Y4GeAsTe2 (space group P2/m) / r2SCAN+rVV10 / ΔEf -1.62 eV atom⁻¹
TaCu2 (space group I4/mmm) / MS2 / DOS within ~0.2 eV of EF 0.788 states/eV per atom / avg. Fermi velocity vF 5.453 10⁵ m/s
Ba2CoPtN (space group P4/mmm), at 2 GPa / GGA-PBEsol / ΔV/V -2.632 %
trigonal VBi4Te7 (space group #164) / r2SCAN+rVV10 / 300 K effective density of valence-band states NV 1.4e+20 per cm³ / VB1–VB2 splitting in the spin channel of the VBM 0.08 eV / magnitude of the VBM offset between spin channels 0.35 eV
orthorhombic BaCsAs (space group #62) / r2SCAN+rVV10 / formation energy relative to the convex hull 0.0 meV per atom / cohesive energy 3.04 eV atom⁻¹ / density ρ 4.74 g cm⁻³
Ba2Au4Zn3Ga (space group P-4m2) / r²SCAN / elastic stiffness constant C11 104 GPa / elastic stiffness constant C12 32.3 GPa / elastic stiffness constant C13 59.3 GPa / elastic stiffness constant C33 86.9 GPa / elastic stiffness constant C44 22.8 GPa / elastic stiffness constant C66 3.2 GPa
tetragonal Ga2Mn2YC (space group #123) / r²SCAN / λ at the reflectance dip 410 nm / reflectivity at the dip wavelength 44 %
HfFeIrAl (space group F-43m) / r²SCAN / elastic stiffness constant C11 378 GPa / elastic stiffness constant C12 135 GPa / elastic stiffness constant C44 133 GPa
monoclinic YSiS3 (space group #14) / r²SCAN / average Bader volume per Y atom 15.1 Å^3 / average Bader volume per Si atom 7.9 Å^3 / average Bader volume per S atom 28.0 Å^3
orthorhombic Zr5Si2Sb2 (space group #64) / r²SCAN / λ at the reflectance dip 440 nm / reflectivity at the dip wavelength 40 %
tetragonal NiCo2ScC (space group #123) / LDA / DOS within ~0.4 eV of EF 0.677 states/eV per atom
Lu2Ru0.25Ti1.75O7 (space group #227), random alloy / r²SCAN (remark: The cell didn't keep the structure that is given, since the atoms of one kind of site moved 0.18 Å together, so its values are those of a distorted form) / heat of mixing 3.1 meV per atom / alloy interaction parameter 0.158 eV per shared site / net spin magnetic moment per atom 0.00 μB per atom / density ρ 7.53 g cm⁻³ / relative volume deviation from Vegard's law 0.6 %
triclinic calcium disulfate (CaS2O7) (space group #2), electrons / HSE06 + spin-orbit coupling / thermoelectric power at 600 K and a carrier density of 1e+18 cm⁻³ -525 μV K⁻¹ / thermoelectric power at 600 K and a carrier density of 1e+19 cm⁻³ -328 μV K⁻¹ / thermoelectric power at 600 K and a carrier density of 1e+20 cm⁻³ -148 μV K⁻¹
tetragonal ZnCdEu2 (space group #123) / r²SCAN / ε″ (interband, 0.5 eV) 51 / ε″ (interband, 0.75 eV) 51 / ε″ (interband, 1 eV) 29 / ε″ (interband, 1.25 eV) 27 / ε″ (interband, 1.5 eV) 15 / ε″ (interband, 2 eV) 10
monoclinic Ag4GeTe3 (space group #9) / r2SCAN+rVV10 / formation energy relative to the convex hull 88 meV per atom / cohesive energy 3.02 eV atom⁻¹ / density ρ 7.16 g cm⁻³ / E_form (SOC) 0.016 eV atom⁻¹
triclinic Ba2P2TeO9 (space group #2) / r2SCAN with HSE06 band edges (remark: only lower bounds) / n-type pinning energy below the conduction band minimum 1.66 eV
trigonal IrNiKBr6 (space group #149) / r2SCAN+U+rVV10 / m* of holes parallel to the (001) plane 6.2 m0 / hole effective mass along the c axis 4.2 m0
orthorhombic RhNb3Ti4 (space group #47) / r²SCAN / Ti 3d PDOS per atom integrated over occupied states 2.8 / centre of gravity of the occupied Ti 3d states with respect to the Fermi energy -1.47 eV / Nb 4d PDOS per atom integrated over occupied states 4.5 / centre of gravity of the occupied Nb 4d states with respect to the Fermi energy -1.61 eV / Rh 4d PDOS per atom integrated over occupied states 8.3 / centre of gravity of the occupied Rh 4d states with respect to the Fermi energy -3.19 eV
tetragonal In2Cu2Pt4B (space group #139) / r²SCAN / principal component of the electric field gradient at the copper site -1.38 ×10²¹ V/m² / Cu-site field-gradient asymmetry parameter 0.00 / magnitude of e²qQ/h at the Cu site 7.34 MHz / highest pure quadrupole resonance frequency of copper 3.67 MHz / principal component of the electric field gradient at the indium site -4.95 ×10²¹ V/m² / In-site field-gradient asymmetry parameter 0.00
Co2Si on 4H-SiC(0001) / r2SCAN with HSE06 band edges (remark: this method failed its lab check) / n-type barrier height 1.55 eV / p-type barrier height 1.58 eV
trigonal Bi2Cs3I6Cl3 (space group #164) / SCAN / atomic volume 42.9 Å^3/atom
orthorhombic Sn2Co2Hf7 (space group #44) / r²SCAN / distance between the nearest hafnium and cobalt atoms 2.51 Å / distance between the nearest hafnium and tin atoms 2.94 Å
monoclinic InAu3Ba6 (space group #11) / r²SCAN / principal component of the electric field gradient at the indium site 11.5 ×10²¹ V/m² / In-site field-gradient asymmetry parameter 0.60 / magnitude of e²qQ/h at the In site 215 MHz / highest pure quadrupole resonance frequency of indium 34.8 MHz
orthorhombic TiCu3La6Sr2O16 (space group #65) / r2SCAN+U / principal component of the electric field gradient at the strontium site 3.60 ×10²¹ V/m² / Sr-site field-gradient asymmetry parameter 0.56 / magnitude of e²qQ/h at the Sr site 26.6 MHz / highest pure quadrupole resonance frequency of strontium 4.31 MHz / principal component of the electric field gradient at the titanium site 5.85 ×10²¹ V/m² / Ti-site field-gradient asymmetry parameter 0.16